When rhodochrosite (MnCO3) is calculated with r2SCAN+U, the B/G ratio is 2.33, the vl is 6.85 km/s, the transverse speed of sound is 3.57 km/s, the vm is 4.00 km/s, the Debye temp. is 546 K and the κph,min is 1.6 W m-1 K-1.
We ran DFT (r2SCAN) on BaRu2AsP (I4mm) and found that its B0 is 91 GPa.
When Ca6Bi2AsP (#14) is calculated with r2SCAN+rVV10 shifted to the HSE06 gap, the n∞ is 3.00, the high-frequency relative permittivity is 9.01, the optical constant n at 589 nm is 4.11, the optical birefringence (λ → ∞) is 0.077, the Δn at 589 nm is 0.207 and the photon energy at which the direct absorption coefficient reaches 1 μm⁻¹ is 1.53 eV.
We ran r2SCAN, against HSE06's band edges on interstitial Ne in wolframite-type GaTaO4 (P2/c) and found that its position of the defect's donor level below E_CBM is 4.23 eV.
When CeZnAsO (P4/nmm) is calculated with DFT (r2SCAN), the net spin moment is 0.25 Bohr magnetons per atom.
When a lithium dopant on a strontium site in SrMgP3O2N5 (#14) is calculated with DD-RSH-CAM (remark: further charges may be stable), the (0/1−) level relative to the valence band maximum is 1.38 eV and the (0/1−) level's depth below the conduction band minimum is 5.57 eV.
We ran r2SCAN with HSE06 band edges on a lanthanum dopant on a zinc site in ZnO (growth conditions giving the lowest defect formation energy) (remark: further charges may be stable) and found that its formation energy for EF in the middle of the band gap is -0.05 eV.
When TiWRu3Co3 (#115) (biaxially strained by +1% in the (100) plane) is calculated with MACE-MPA-0 (machine-learned potential), the strain energy is 2.390 meV per atom and the ⟨σ∥⟩ (tension positive) is 2.864 GPa.
We ran DFT (r2SCAN) on Hf7TiO16 (P-1) and found that its electron Fröhlich parameter αe is 10.4, its hole Fröhlich coupling constant is 3.73, its stabilisation energy of the hole polaron is 308 meV and its mean energy of the longitudinal polar phonons is 78 meV.
When Cs2Pa3UO12 (#166) is calculated with DFT (r2SCAN), the Pa 6d partial density of states at the Fermi level per eV per Pa atom is 0.013, the Pa 5f partial density of states at the Fermi level per eV per Pa atom is 0.23, the U 6d partial density of states at the Fermi level per eV per U atom is 0.006, the U 5f partial density of states at the Fermi level per eV per U atom is 0.27 and the O 2p partial density of states at the Fermi level per eV per O atom is 0.65.
We ran HSE06+SOC on n-type conduction in Cu2CdGeSeS3 (#8) and found that its thermopower at 300 K for a doping level of 1e+18 cm⁻³ is -261 μV K⁻¹, its thermopower at 300 K for a doping level of 1e+19 cm⁻³ is -100 μV K⁻¹ and its thermopower at 300 K for a doping level of 1e+20 cm⁻³ is -28 μV K⁻¹.
We ran DFT (r2SCAN) on MgRhZn4 (#216) and found that its Rh 4d partial density of states at the Fermi level per eV per Rh atom is 0.45 and its Zn 3d partial density of states at the Fermi level per eV per Zn atom is 0.008.
When LiCoAs (P4/nmm) is calculated with DFT (r2SCAN), the interband ε2 at 3 eV is 7.1 and the interband ε2 at 5 eV is 7.0.
We ran DFT (r2SCAN) on Ba2CdUO6 (#12) and found that its energy distance from the lowest conduction band to the next is 0.74 eV, its hole eff. mass is 1.4 m_0, its density of states effective mass of holes is 3.9 m_0, its effective density of states in the valence band at 300 K is 2e+20 per cm³ and its energy separation between the two highest valence bands is 0.10 eV.
We ran r2SCAN+rVV10 on α-OsP4 and found that its V/N is 15.4 Å³ per atom.
When MgZnMnO4 (Imma) is calculated with r2SCAN+U, the valence-band separation Ev1 − Ev2 within the VBM spin channel is 0.03 eV.
When R-3m B(01-12) on P42/mnm Bi2MgO6(100) is calculated with r2SCAN+rVV10, the separation work is 5.11 J/m2 and the shortest nearest-neighbor distance across the interface is 1.37 angstrom.
When CsRbTlCl3 (#11) is calculated with r2SCAN+rVV10 shifted to the HSE06 gap, the refractive index along the b axis at 589 nm is 1.75, the n(589 nm) nearly ⊥ bc is 1.77 and the n (λ = 589 nm, E at 9° to c) is 1.78.
We ran r2SCAN+SOC on electrons in cubic BaTiO3 (Pm-3m) and found that its (PF/τ)_max (300 K) is 28 ×10¹⁰ W/(m K² s), its (PF/τ)_max (600 K) is 70 ×10¹⁰ W/(m K² s) and its (PF/τ)_max (900 K) is 110 ×10¹⁰ W/(m K² s).
We ran MACE-MPA-0 (machine-learned potential) on Hf3Rh6Zn2Ga (#71) and found that its formation energy is -0.88 eV atom⁻¹.
When MgCo2B2 (#70) is calculated with DFT (r2SCAN), the EFG Vzz (Mg) is 1.73 ×10²¹ V/m², the electric field gradient asymmetry η at the magnesium nucleus is 0.07, the absolute value of eQV_zz/h at the magnesium nucleus is 8.35 MHz, the highest NQR transition frequency for Mg is 2.50 MHz, the EFG Vzz (Co) is 4.16 ×10²¹ V/m² and the electric field gradient asymmetry η at the cobalt nucleus is 0.30.
When Sr4CuAuSb2 (#123) is calculated with DFT (r2SCAN), the density ρ is 5.824 g/cm³, the avg. NN distance rNN is 3.407 angstrom, the lattice constant a is 5.572 angstrom, the c-axis lattice parameter is 7.849 angstrom and the Sb-site bond length averaged over the 8 nearest neighbours is 3.407 angstrom.
We ran r2SCAN+rVV10 on a (40-1) slab of SrAs2O4 (#5) (terminated by As over O, O, O, As, Sr, O and As) and found that its perpendicular relaxation of the outermost arsenic atoms away from the slab's central plane is -0.04 angstrom.
When Sr2AgZn7 (#115) is calculated with DFT (r2SCAN), the optical reflectivity R at 450 nm is 71 %, the optical reflectivity R at 550 nm is 74 %, the optical reflectivity R at 633 nm is 78 % and the optical reflectivity R at 650 nm is 78 %.
When N vacancy in C10H6N2O4 (P-1) (site 2i at 0.42 0.03 0.19, in equilibrium with the phases into which the crystal would decompose) is calculated with r2SCAN+rVV10 with HSE06 band edges, the formation energy for EF in the middle of the band gap is 1.11 eV.
When CuAgGa (#129) is calculated with DFT (r2SCAN), the C_abs/V of a small sphere in water (400–700 nm) is 16 μm²/μm³ and the C_abs/V of a small sphere in water (700–1350 nm) is 3.4 μm²/μm³.
We ran DFT (r2SCAN) on V4GaAl3 (#12) and found that its net spin moment is 0.00 Bohr magnetons per atom.
When an arsenic antisite on the gallium site in luzonite-type In3GaAs4 (#215) (growth conditions giving the lowest defect formation energy) is calculated with r2SCAN+rVV10 with HSE06 band edges, the energy of formation for net charge +2 with the electron chemical potential at the VBM is 0.65 eV, the energy of formation for net charge +1 with the electron chemical potential at the VBM is 0.85 eV, the energy of formation for net charge 0 with the electron chemical potential at the VBM is 1.41 eV and the energy of formation for net charge -1 with the electron chemical potential at the VBM is 2.93 eV.
When Fe on Ca's site in Ca3BN3 (P4/mmm) (site 1a at 0 0 0, in the growth that favours it most) is calculated with r2SCAN with HSE06 band edges, the formation energy for EF in the middle of the band gap is 2.01 eV.
We ran DFT (r2SCAN) on Y4MnS7 (#8) and found that its mean atoms-in-molecules (AIM) basin volume for Y is 14.4 Å³, its mean atoms-in-molecules (AIM) basin volume for Mn is 11.8 Å³ and its mean atoms-in-molecules (AIM) basin volume for S is 27.8 Å³.
When NaSrAs (#189) is calculated with hybrid DFT (HSE06), the calculated direct band gap is 1.61 eV and the calculated E_gap with SO coupling is 1.57 eV.
We ran DFT (r2SCAN) on NaAuGe (Imm2) and found that its B0 is 61 GPa.